Calculated properties

Ti₁₀Ge₃As₃ in P6̄2m; r2SCAN; shear modulus: 64.3 GPa; Young's modulus (Y): 167 GPa; Poisson's ratio: 0.30; mass density: 6.01 g/cc; bulk modulus of elasticity: 138 GPa; universal anisotropic index: 0.57
HgGa₂Si₄Se₂ in P6₃/mmc; r2SCAN+rVV10; shear modulus: 23 GPa; Young's modulus (Y): 57 GPa
beta-MgPd₃ in Pm3̄m; r2SCAN; shear modulus: 41 GPa; Young's modulus (Y): 113 GPa
CaVSi₂O₇ in C2; r2SCAN+U; shear modulus: 76.9 GPa; Young's modulus (Y): 199 GPa; Poisson's ratio: 0.29; mass density: 3.49 g/cc; bulk modulus of elasticity: 156 GPa; universal anisotropic index: 0.61